First-principles data

Calculations on R-3m CaCN2(01-12) on R-3m Sb2Te3(0001) with r2SCAN+rVV10 yield a work of interfacial separation of 0.322 J/m2, a smallest cross-interface atomic separation of 3.32 angstrom and an interface dipole barrier of -0.221 eV.
Calculations on amorphous As26Se41Te33 with r2SCAN+rVV10 (remark: a learned potential made the glass; its conductivities tend to be high) yield a Cahill-Watson-Pohl minimum thermal conductivity at T = 300 K of 0.24 W/m-K, a high-temperature amorphous limit of thermal conductivity (Cahill–Pohl) of 0.24 W/m-K, a longitudinal sound velocity of 2.13 km s⁻¹ and a transverse speed of sound of 1.12 km s⁻¹.
With DFT-r2SCAN, we obtain for FrPtTeO6 (P312) an atomic volume of 18.4 A^3/atom.
Calculations on orthorhombic Pa₂CsS₅ (Immm) with r2SCAN+rVV10 yield a magnetization of 0.056 T and a spin polarisation P(EF) of 100 %.